Simulation summary

NpSn₃ [P4/mmm], +1.5% (100) biaxial strain, out-of-plane dimension fixed by DFT (LDA) -> density of states within about 0.4 eV of the Fermi level 1.859 states/eV per atom, largest spin moment on one atom 3.657 μB [measured: unstrained NpSn3 (AuCu3 type, Pm-3m): ordered moment = 0.29 μB (for Np, from Mössbauer effect, not neutrons)]